First-principles data

We ran DFT-r2SCAN on tetragonal MgIn2Ga (P4/mmm) and found that its states at the Fermi level is 0.33 per eV per atom.